Calculated properties

formula; space group; theory; thermoelectric power of the undoped crystal at 900 K [μV K⁻¹]
Hg2ZnS3; Cmc21; HSE06 + SOC; -519